DFT results

Compound, Symmetry, Case, Method, Result
MgCd2WN4, I-42m, -, r2SCAN meta-GGA, lowest optical phonon at the zone centre (negative if imaginary) 114.2 cm⁻¹; mean lattice thermal conductivity at 300 K 18.09 W/(m K); lattice thermal conductivity across the c axis at 300 K 18.62 W/(m K); lattice thermal conductivity along the c axis at 300 K 17.05 W/(m K); mean lattice thermal conductivity at 300 K with a single isotope of each element 18.83 W/(m K)
TlSrSCl, R3m, -, DFT (PBEsol), lowest optical phonon at the zone centre (negative if imaginary) 51.87 cm⁻¹; mean electronic relative permittivity 4.620; mean lattice thermal conductivity at 300 K 1.336 W/(m K); lattice thermal conductivity across the c axis at 300 K 1.730 W/(m K); lattice thermal conductivity along the c axis at 300 K 0.548 W/(m K); mean lattice thermal conductivity at 300 K with a single isotope of each element 1.340 W/(m K)
KRb3Ag4Se4, I4mm, +3.6% shear strain between [001] and [110], MACE-MPA-0 (machine-learned potential), lowest optical phonon at the zone centre (negative if imaginary) 32.31 cm⁻¹
GeHfO8Sn2, "Imm2, no. 44", -, r2SCAN meta-GGA, lowest optical phonon at the zone centre (negative if imaginary) 69.05 cm⁻¹; mean lattice thermal conductivity at 300 K 18.35 W/(m K); mean lattice thermal conductivity at 300 K with a single isotope of each element 18.75 W/(m K)